{"compound": "O3-type sodium thiochromite", "space_group": "R-3m", "method": "r2SCAN meta-GGA", "cell volume V (hexagonal axes) [Å³]": 214.3, "number of atoms in the cell": 12}
{"compound": "IrNiSi", "space_group": "Pnma", "method": "DFT (PBE)", "unit cell volume [Å³]": 149.6, "number of atoms in the cell": 12, "volume per atom [Å³]": 12.47}
{"compound": "orthorhombic GeO4Sn", "space_group": "Pmn21", "method": "CHGNet 0.3.0 (machine-learned potential)", "conventional cell volume [Å³]": 133.8, "number of formula units Z": 2}
{"compound": "Sc3InGa2N6", "space_group": "P3m1", "method": "DFT (PBEsol)", "unit cell volume (Z = 1) [Å³]": 160.8}
{"compound": "orthorhombic AsGaIn2Sb2", "space_group": "Pmn21", "method": "PET-OMat-S (machine-learned potential)", "cell volume [Å³]": 382.7, "number of formula units Z": 2}
{"compound": "Pt3S4TeSe", "space_group": "Cm", "method": "rVV10", "cell volume [Å³]": 381.5, "number of formula units Z": 2}
{"compound": "LaCuAl6", "space_group": "P4/mmm", "method": "DFT (PBEsol)", "volume of the unit cell (Z = 1) [Å³]": 151.5}
{"compound": "orthorhombic Co5La", "space_group": "Cmmm", "method": "r2SCAN meta-GGA", "unit cell volume [Å³]": 177.5, "number of formula units Z": 2, "volume per atom [Å³]": 14.79}
{"compound": "Ba2Ta15O32", "space_group": "R-3", "method": "vdW-DF3-opt2", "volume of the conventional unit cell (hexagonal axes) [Å³]": 1877, "number of formula units Z": 3}
{"compound": "monoclinic Ag3F6Mg", "space_group": "P21/c", "method": "HSE06 hybrid DFT", "unit cell volume [Å³]": 276.6, "number of atoms in the cell": 20}
{"compound": "cubic NiRh3Si8", "space_group": "Pm-3m", "method": "r2SCAN meta-GGA", "unit cell volume [Å³]": 173.5, "number of formula units Z": 1}
{"compound": "orthorhombic Ag2BrF", "space_group": "Amm2", "method": "DFT (PBEsol)", "cell volume (8 atoms) [Å³]": 150.2, "volume per atom [Å³]": 18.77}
{"compound": "ThOsSi3", "space_group": "I4mm", "method": "r2SCAN meta-GGA", "unit cell volume [Å³]": 179.1, "number of atoms in the cell": 10, "volume per atom [Å³]": 17.91}
{"compound": "NbW4Mo", "space_group": "Amm2", "method": "HSE06 hybrid DFT", "unit-cell volume (Z = 2) [Å³]": 192.2, "volume per atom [Å³]": 16.01}
{"compound": "CaCoCu2", "space_group": "R3m", "method": "DFT (PBEsol)", "volume of the unit cell (hexagonal axes) [Å³]": 205.8, "number of formula units Z": 3}
{"compound": "monoclinic Au10CdSn", "space_group": "C2", "method": "SevenNet-l3i5 (machine-learned potential)", "conventional cell volume (24 atoms) [Å³]": 451.5, "volume per atom [Å³]": 18.81}
{"compound": "hexagonal BaRh6Si4", "space_group": "P-6m2", "method": "r²SCAN+SOC", "volume of the unit cell [Å³]": 166.1, "number of atoms in the cell": 11}
{"compound": "WC-type vanadium(IV) carbide", "method": "DFT (PBEsol)", "unit cell volume [Å³]": 18.21, "number of formula units Z": 1}
{"compound": "trigonal Be2Ni3Si", "space_group": "P-3m1", "method": "DFT (PBEsol)", "unit cell volume [Å³]": 56.64, "number of formula units Z": 1}
{"compound": "orthorhombic AgNb4Pd", "space_group": "Cmmm", "method": "optB88-vdW", "unit-cell volume (12 atoms) [Å³]": 207.3}
{"compound": "monoclinic KO8V5", "space_group": "C2/m", "method": "r2SCAN meta-GGA", "unit cell volume (Z = 4) [Å³]": 658.6}
{"compound": "tetragonal AlSb2Tl", "space_group": "I-42d", "method": "HSE03", "volume of the conventional unit cell (Z = 4) [Å³]": 527.8}
{"compound": "GaTeI", "space_group": "Pnnm", "method": "r²SCAN+rVV10", "cell volume V (12 atoms) [Å³]": 416.0}
{"compound": "monoclinic Cu2FO2", "space_group": "C2/c", "method": "r2SCAN meta-GGA", "unit cell volume [Å³]": 220.6, "number of atoms in the cell": 20}